Calculated properties

## Pb5MgSe3Te3 (space group P3m1)
GFN1-xTB (tight binding) results
conventional cell volume (12 atoms): 324.1 Å³

## Sc3InSe6 (space group I41/amd)
r2SCAN+rVV10 results
conventional cell volume (Z = 8): 2073 Å³
volume per atom: 25.91 Å³

## NiAgSi4 (space group P4/mmm)
PBEsol results
conventional cell volume: 92.23 Å³
number of atoms in the cell: 6
volume per atom: 15.37 Å³

## Li3Cr2PuS6 (space group C2/m)
r²SCAN results
conventional cell volume: 421.7 Å³
number of formula units Z: 2

## GaS (space group Pnnm)
r²SCAN results
conventional cell volume: 182.7 Å³
number of formula units Z: 4

## antiperovskite Sr3SnO (space group Pm-3m)
PBEsol+D3 results
conventional cell volume: 129.7 Å³
number of formula units Z: 1
volume per atom: 25.94 Å³

## AgSH (space group P212121)
r²SCAN results
conventional cell volume (12 atoms): 220.7 Å³

## Ba2ZrTiO6 (space group Fm-3m)
LAK results
conventional cell volume: 565.4 Å³
number of formula units Z: 4

## K16BiV15O48 (space group Pm)
r²SCAN results
conventional cell volume: 1267 Å³
number of formula units Z: 1
volume per atom: 15.84 Å³

## K2SrCdSb2 (space group Pmc21)
r2SCAN+rVV10 results
conventional cell volume (12 atoms): 397.6 Å³

## VSi3C4 (space group P3m1)
MACE-MPA-0 (machine-learned potential) results
conventional cell volume: 172.3 Å³
number of atoms in the cell: 16

## Ba2BiPbS6 (space group C2/m)
r²SCAN results
conventional cell volume (Z = 2): 559.1 Å³
volume per atom: 27.95 Å³

## SrCdBiH (space group R-3m)
r²SCAN results
conventional cell volume (hexagonal axes, Z = 6): 632.4 Å³
volume per atom: 26.35 Å³

## rutile SnO2
PBEsol results
conventional cell volume (Z = 2): 73.28 Å³

## InAlO3 (space group Pm-3m)
PBEsol results
conventional cell volume: 50.09 Å³
number of formula units Z: 1

## Ti10O13 (space group C2/m)
r2SCAN+U results
conventional cell volume (46 atoms): 494.5 Å³